Simulation summary

Y5AlTe4 (I4/m) by r2SCAN+rVV10 → volume of the conventional unit cell 577.0 Å³, number of atoms in the cell 20, volume per atom 28.85 Å³
tetragonal ZrTi2InB (P4/mmm) by AM05 → cell volume V 85.42 Å³, number of atoms in the cell 5, volume per atom 17.08 Å³
CsNaTl2Be2F8 (P3m1) by HSE06 → unit cell volume 257.5 Å³, number of formula units Z 1, volume per atom 18.39 Å³
tetragonal Cs2AgCuBr6 (I4/mmm) by r2SCAN → cell volume 640.8 Å³, number of formula units Z 2
trigonal GeAs4STe6 (P-3m1) by r2SCAN+rVV10 → volume of the conventional unit cell (Z = 1) 321.6 Å³
orthorhombic ordered Ta2W0.5Mo0.5Ag (Amm2) by r2SCAN → conventional cell volume (16 atoms) 275.2 Å³
monoclinic Fe2Pt2PdNi2 (C2/m) by PBEsol → unit cell volume (14 atoms) 178.6 Å³
KZnSb (P-6m2) by PBEsol → unit cell volume (3 atoms) 91.21 Å³